Calculated properties

Crystal & Space group & Theory & Modulus of the iodine nuclear quadrupole coupling e²Qq/h [MHz] & Highest NQR transition frequency for I [MHz] \\
\hline
Cs₂Pt(IO₃)₆ & R3̄ & DFT-r2SCAN & 895 & 263 \\